Calculated properties

- Ca3(SeO4)(TeO3)2 (#4): HSE06 hybrid DFT calculated energy gap 5.2 eV
- Ni (#139): r2SCAN meta-GGA occupation n_3d per Ni atom 8.8, Ni 3d-band center vs. EF (occupied states) -2.21 eV
- CsKBa2I6 (R3): r²SCAN+rVV10 distance to the convex hull 91 meV atom⁻¹, E_coh 3.37 eV atom⁻¹, theoretical density 3.74 g/cc, DFT+SOC formation energy -1.863 eV atom⁻¹
- LaPd2Cd (R-3m): PET-OMat-S (machine-learned potential) GH 25.68 GPa, modulus of elasticity (Hill average) 68.35 GPa, elastic modulus C11 117.0 GPa, elastic modulus C12 61.12 GPa, elastic modulus C13 44.29 GPa, elastic modulus C33 85.75 GPa
- HgCl (#139): r²SCAN+rVV10 hole effective mass mh* in the (001) plane 0.81 m_e, c-axis hole mass mh,c 5.5 m_e
- VFeRuGe (#216): r2SCAN meta-GGA maximum sphere-projected spin moment 2.24 μ_B
- InTi4N2S (P-6m2): r2SCAN meta-GGA resistivity temperature coefficient α at 300 K 0.43 % per K, specific electrical resistance at 77 K 2.5 μΩ-cm, 8 nm wire resistivity at 300 K along the best of three axes 40 μΩ-cm, current-weighted MFP at 300 K 4.9 nm, τ_Drude (300 K) 11 fs, electronic contribution to the thermal conductivity at 300 K (Wiedemann–Franz law) 22 W/(m K)
- BaGaF5 (#19), interstitial H (H_{i}), in the growth regime where the defect forms most readily: r²SCAN with HSE06 band edges energy of formation for net charge +1 with the electron chemical potential at the VBM -3.70 eV, energy of formation for net charge -1 with the electron chemical potential at the VBM 8.51 eV
- CrTaN2 (#194): DFT (PBEsol) maximum on-site magnetic moment 1.73 μ_B, Js 0.00 T, abs((N_↑ − N_↓)/(N_↑ + N_↓)) at EF 0.00 %, energy gain of the FM state over the most stable alternative spin configuration -157 meV per magnetic atom
- MgZnTe2 (#122), electrons: HSE06 with spin–orbit coupling maximum S²σ/τ at 300 K for abs(S) ≥ 100 μV/K 1.6 ×10¹⁰ W/(m K² s)
- IrF4 (P21/c): r²SCAN+rVV10 maximum sphere-projected spin moment 0.44 μ_B, total energy of the lowest non-AM ordering minus that of the lowest AM ordering -7.4 meV per magnetic atom
- Ba2Pd2Ag (Immm): r2SCAN meta-GGA barium electric field gradient (Vzz) 7.98 ×10²¹ V/m², Ba quadrupolar asymmetry parameter ηQ 0.55, magnitude of CQ(Ba) 45.6 MHz, highest pure quadrupole resonance frequency of barium 23.9 MHz, palladium electric field gradient (Vzz) 13.1 ×10²¹ V/m², Pd quadrupolar asymmetry parameter ηQ 0.62
- CaHfN2 (R-3m), at 300 K: r2SCAN meta-GGA κ_lat 15 W/(m K), isotopically pure lattice thermal conductivity 15 W/(m K), lattice thermal conductivity including grain-boundary scattering (100 nm grains) 9.4 W/(m K), lattice component of thermal diffusivity 5.8 mm²/s, volumetric heat capacity at constant volume 2.53 MJ/(m³ K), anharmonic linewidth/frequency (heat-capacity-weighted, %) 2.2
- Ba2Pt3AgGa4 (#115): r2SCAN meta-GGA single-crystal elastic constant C11 115 GPa, single-crystal elastic constant C12 64.2 GPa, single-crystal elastic constant C13 75.9 GPa, single-crystal elastic constant C33 102 GPa, single-crystal elastic constant C44 29.4 GPa, single-crystal elastic constant C66 5.7 GPa
- Rb2CoF5 (#47): r²SCAN+U average Bader volume of Rb 25.2 Å^3, average Bader volume of Co 7.1 Å^3, average Bader volume of F 15.4 Å^3
- VFeB3 (#63): r2SCAN meta-GGA interband part of Im ε(ω) at a photon energy of 3 eV 16, interband part of Im ε(ω) at a photon energy of 5 eV 10